Simulation summary

## CeFeGe3 [I4mm, no. 107], 5 GPa
PET-OMat-S (machine-learned potential) results
remark: without LO-TO splitting
ω_max(Γ): 337 cm-1

## hexagonal gallium nitride, O_N–C_Ga center
DFT (r2SCAN) results
binding energy for (C_Ga–O_N)•• formed from C_Ga• + O_N• (positive if bound): 0.66 eV

## SrFeOSe [Cmc21]
DFT (r2SCAN) results
energy above the hull (EAH): 77 meV/atom
cohesive energy: 4.78 eV atom⁻¹
crystallographic density Dx: 4.74 g/cm³

## BaMg8Ag4 [I4/mmm, no. 139]
DFT (r2SCAN) results
partial DOS of Ba 5d states at EF per eV and Ba atom: 1.76
partial DOS of Ag 4d states at EF per eV and Ag atom: 0.044

## Cd2Ru3O8 [C2/m]
MACE-MPA-0 (machine-learned potential) results
min. optical phonon freq. at Γ (imag. as negative): 73.46 cm-1

## Ti5SnSi2 [I4/mcm, no. 140]
DFT (r2SCAN) results
tin electric field gradient (Vzz): 4.26 ×10²¹ V/m²
quadrupole asymmetry parameter for tin: 0.00
silicon electric field gradient (Vzz): 2.31 ×10²¹ V/m²
quadrupole asymmetry parameter for silicon: 0.26

## BaSrPuO6 [P312, no. 149]
DFT (r2SCAN) results
magnitude of the Sr quadrupole coupling constant: 65.4 MHz
frequency of the uppermost Sr NQR line: 10.9 MHz
oxygen electric field gradient (Vzz): 5.26 ×10²¹ V/m²
quadrupole asymmetry parameter for oxygen: 0.26
magnitude of the O quadrupole coupling constant: 3.26 MHz
frequency of the uppermost O NQR line: 0.964 MHz

## RbAlCrF6 [Imma, no. 74]
r²SCAN+U results
nearest-neighbour Al–F distance: 1.79 angstrom
nearest-neighbour Cr–F distance: 1.97 angstrom
nearest-neighbour Rb–F distance: 2.96 angstrom

## Ba2MnO4 [I4/mmm, no. 139], Cs_Ba center, 1 of 10 replaced
DFT (PBEsol) results
remark: not the ground state
substitutional energy: 4.13 eV

## Pa2H2Te3 [Immm, no. 71]
hybrid DFT (HSE06) results
calculated band gap Eg: 0.26 eV

## Sc5As4Te [Immm], (105) surface
DFT (r2SCAN) results
surface energy γ: 0.66 J/m2

## Rb2KMg2F7 [I4/mmm, no. 139]
DFT (r2SCAN) results
average Rb Bader charge: 0.89 e
average K Bader charge: 0.89 e
average Mg Bader charge: 1.79 e
average F Bader charge: -0.89 e

## BaLaAlO4 [P2_12_12_1, no. 19]
DFT (r2SCAN) results
barium electric field gradient (Vzz): -9.94 ×10²¹ V/m²
quadrupole asymmetry parameter for barium: 0.71
magnitude of the Ba quadrupole coupling constant: 56.7 MHz
frequency of the uppermost Ba NQR line: 30.6 MHz
lanthanum electric field gradient (Vzz): 11.3 ×10²¹ V/m²
quadrupole asymmetry parameter for lanthanum: 0.44

## ThRu4B4 [I41/acd]
DFT (r2SCAN) results
rigidity modulus: 141 GPa
E: 360 GPa
lateral contraction ratio ν: 0.27
crystallographic density Dx: 10.5 g/cm³
bulk modulus of elasticity: 265 GPa
universal elastic anisotropy index: 0.07

## LaZnAsN [R3m, no. 160]
DFT (PBEsol) results
calculated band gap Eg: 0.00 eV

## Zr2Zn3Ga [Fmmm]
MACE-MPA-0 (machine-learned potential) results
E_form: -0.40 eV atom⁻¹

## Au2AgSn [Pmmn, no. 59]
DFT (r2SCAN) results
Au 5d PDOS per atom integrated over occupied states: 9.7
occupied Au 5d band centre relative to EF: -4.65 eV
Ag 4d PDOS per atom integrated over occupied states: 9.8
occupied Ag 4d band centre relative to EF: -4.86 eV
Sn 5s PDOS per atom integrated over occupied states: 1.7
occupied Sn 5s band centre relative to EF: -7.20 eV

## RhIn3 [P4_2/mnm, no. 136], under biaxial strain of +1.5% in the (110) plane
DFT (PBEsol) results
average DOS within approximately ±0.4 eV of the Fermi level: 0.346 states/eV per atom
strain-induced change in total energy: 4.832 meV/atom
average in-plane stress (tensile positive): 2.313 GPa

## CaFe2Si2 [I4/mmm, no. 139]
DFT (r2SCAN) results
max. phonon frequency: 392 cm-1
mean phonon frequency: 241 cm-1
first-moment Debye temperature: 462 K
largest phonon band gap: 40 cm-1
energy of zero-point lattice vibrations: 44.8 meV/atom
constant-volume specific heat (Cv, 298 K): 0.531 J/g·K

## CsAt2 [I4/mmm, no. 139]
r²SCAN+rVV10 results
volume: 55.3 Å³/atom

## Na6CdGe2 [C2/m, no. 12]
DFT (r2SCAN) results
interband ε2 at 3 eV: 9.5
interband ε2 at 5 eV: 3.3

## Cu3PSe2S2 [Pmn2_1, no. 31]
DFT (r2SCAN) results
αe: 0.119
polaronic binding energy of a conduction electron: 3.6 meV
electron polaron effective mass: 0.20 m_0
average LO phonon energy: 31 meV

## interface between Nb(110) and MgO(110) (rock salt structure)
r²SCAN+rVV10 with HSE06 band edges results
φBn: 2.46 eV

## TiNiPdCu [I-4m2, no. 119]
DFT (r2SCAN) results
interband ε2 at 3 eV: 21
interband ε2 at 5 eV: 7.4